DFT results

[HSE06 hybrid DFT] Rb2U2VSe6 (C2/m): calculated lowest direct bandgap = 1.78 eV